{"compound": "InBiF4", "space_group": "P21", "method": "SevenNet-0 (machine-learned potential)", "remark": "doubtful: it relaxed to a cell whose proportions differ from the given one's by over 8%", "unit cell volume (12 atoms) [Å³]": 270.4}
{"compound": "HgGa₂S₄", "space_group": "P4̄2m", "method": "PET-OMAD-S+D3(BJ) (machine-learned potential)", "unit cell volume (7 atoms) [Å³]": 149.2}
{"compound": "PbSnTe₂", "space_group": "P4/mmm", "method": "HSE06", "unit cell volume (4 atoms) [Å³]": 133.4}
{"compound": "VCu", "space_group": "Pm3̄m", "method": "PBEsol", "unit cell volume (Z = 1) [Å³]": 24.89}
{"compound": "NdNiCd₄", "space_group": "Cmcm", "method": "PBE", "unit cell volume [Å³]": 537.1, "number of atoms in the cell": 24}
{"compound": "rock-salt ZnS", "method": "PBE", "unit cell volume (8 atoms) [Å³]": 133.0}
{"compound": "CdMg₂ZnS₄", "space_group": "P3m1", "method": "HSE06", "unit cell volume [Å³]": 181.2, "number of atoms in the cell": 8}
{"compound": "Mg₃Ti₂", "space_group": "R3̄m", "method": "TM", "unit cell volume (hexagonal axes, Z = 3) [Å³]": 294.3}
{"compound": "K3PS4", "space_group": "I-43m", "method": "r²SCAN", "unit cell volume [Å³]": 440.8, "number of formula units Z": 2}
{"compound": "PbMg₇S₆Se₂", "space_group": "P3m1", "method": "r²SCAN", "unit cell volume (Z = 1) [Å³]": 396.5}
{"compound": "HfTiAs", "space_group": "Pnma", "method": "r²SCAN", "unit cell volume [Å³]": 207.7, "number of formula units Z": 4}
{"compound": "tetragonal ZrH₂", "method": "r²SCAN", "unit cell volume [Å³]": 54.92, "number of formula units Z": 2}